| Compound | Symmetry | Case | Method | Remark | Result |
|---|---|---|---|---|---|
| AgCO2 | P2_1/c | holes | HSE06+SOC | - | Seebeck coefficient at 300 K (doping 1e+18 per cm³) 777 μV/K; Seebeck coefficient at 300 K (doping 1e+19 per cm³) 579 μV/K; Seebeck coefficient at 300 K (doping 1e+20 per cm³) 382 μV/K; Seebeck coefficient at 300 K (doping 1e+21 per cm³) 190 μV/K |
| perovskite BaHfS3 | - | holes | r2SCAN+SOC | - | Seebeck coefficient at 300 K (doping 1e+18 per cm³) 585 μV/K; Seebeck coefficient at 300 K (doping 1e+19 per cm³) 395 μV/K; Seebeck coefficient at 300 K (doping 1e+20 per cm³) 243 μV/K; Seebeck coefficient at 300 K (doping 1e+21 per cm³) 112 μV/K |
| SrCdBi2 intermetallic | I4/mmm | holes | r2SCAN+SOC | The undoped crystal's own electrons and holes change the coefficient by 10 μV/K or more up to 10²⁰ per cm³ at 300 K, up to 10²¹ at 600 K and up to 10²¹ at 900 K, and the second set's often at heavier doping and lower temperature too. Those values, of which some even have their sign reversed, hang on the overlap, and on giving electrons and holes the same relaxation time. r2SCAN can close a real gap. HSE06 gives these bands no gap | Seebeck coefficient at 300 K (doping 1e+18 per cm³) -90 μV/K; Seebeck coefficient at 300 K (doping 1e+19 per cm³) -90 μV/K; Seebeck coefficient at 300 K (doping 1e+20 per cm³) -91 μV/K; Seebeck coefficient at 300 K (doping 1e+21 per cm³) 45 μV/K |
| Bi4GeTe6S | P-3m1 | holes | HSE06+SOC | - | Seebeck coefficient at 300 K (doping 1e+18 per cm³) 81 μV/K; Seebeck coefficient at 300 K (doping 1e+19 per cm³) 157 μV/K; Seebeck coefficient at 300 K (doping 1e+20 per cm³) 95 μV/K |
| Sr6TeSe3S2 | C2/m | electrons | r2SCAN+SOC | - | Seebeck coefficient at 300 K (doping 1e+18 per cm³) -490 μV/K; Seebeck coefficient at 300 K (doping 1e+19 per cm³) -295 μV/K; Seebeck coefficient at 300 K (doping 1e+20 per cm³) -122 μV/K; Seebeck coefficient at 300 K (doping 1e+21 per cm³) -26 μV/K |
| Au3NbTe4 | P-43m | holes | HSE06+SOC | - | Seebeck coefficient at 300 K (doping 1e+18 per cm³) 407 μV/K; Seebeck coefficient at 300 K (doping 1e+19 per cm³) 216 μV/K; Seebeck coefficient at 300 K (doping 1e+20 per cm³) 77 μV/K; Seebeck coefficient at 300 K (doping 1e+21 per cm³) 42 μV/K |
| RbY(SeO3)Cl2 | P-1 | holes | HSE06+SOC | The holes are so heavy that they may hop rather than move in bands, which the calculation assumes | Seebeck coefficient at 300 K (doping 1e+18 per cm³) 710 μV/K; Seebeck coefficient at 300 K (doping 1e+19 per cm³) 512 μV/K; Seebeck coefficient at 300 K (doping 1e+20 per cm³) 315 μV/K; Seebeck coefficient at 300 K (doping 1e+21 per cm³) 129 μV/K |
| Ge3SeS2 | P2_1/m | holes | r2SCAN+SOC | The undoped crystal's own electrons and holes change the coefficient by 10 μV/K or more up to 10¹⁸ per cm³ at 600 K and up to 10¹⁹ at 900 K, and the second set's often at heavier doping and lower temperature too. Those values, of which some even have their sign reversed, hang on the gap, and on giving electrons and holes the same relaxation time. r2SCAN usually makes a gap too narrow. HSE06 gives these bands a gap of 0.88 eV | Seebeck coefficient at 300 K (doping 1e+18 per cm³) 486 μV/K; Seebeck coefficient at 300 K (doping 1e+19 per cm³) 290 μV/K; Seebeck coefficient at 300 K (doping 1e+20 per cm³) 114 μV/K; Seebeck coefficient at 300 K (doping 1e+21 per cm³) 34 μV/K |
| CuAlOSe | P4/nmm | electrons | HSE06+SOC | - | Seebeck coefficient at 300 K (doping 1e+18 per cm³) 56 μV/K; Seebeck coefficient at 300 K (doping 1e+19 per cm³) 55 μV/K; Seebeck coefficient at 300 K (doping 1e+20 per cm³) 45 μV/K; Seebeck coefficient at 300 K (doping 1e+21 per cm³) -28 μV/K |
| lanthanum tungsten nitride (La2WN4) | Fddd | holes | r2SCAN+SOC | - | Seebeck coefficient at 300 K (doping 1e+18 per cm³) 652 μV/K; Seebeck coefficient at 300 K (doping 1e+19 per cm³) 454 μV/K; Seebeck coefficient at 300 K (doping 1e+20 per cm³) 266 μV/K; Seebeck coefficient at 300 K (doping 1e+21 per cm³) 122 μV/K |
| lithium yttrium sulfide (LiYS2) | R-3m | electrons | r2SCAN+SOC | - | Seebeck coefficient at 300 K (doping 1e+18 per cm³) -521 μV/K; Seebeck coefficient at 300 K (doping 1e+19 per cm³) -324 μV/K; Seebeck coefficient at 300 K (doping 1e+20 per cm³) -144 μV/K; Seebeck coefficient at 300 K (doping 1e+21 per cm³) -38 μV/K |
| K3NaW2O8 | C2/c | holes | HSE06+SOC | The holes are so heavy that they may hop rather than move in bands, which the calculation assumes | Seebeck coefficient at 300 K (doping 1e+18 per cm³) 827 μV/K; Seebeck coefficient at 300 K (doping 1e+19 per cm³) 629 μV/K; Seebeck coefficient at 300 K (doping 1e+20 per cm³) 430 μV/K; Seebeck coefficient at 300 K (doping 1e+21 per cm³) 231 μV/K |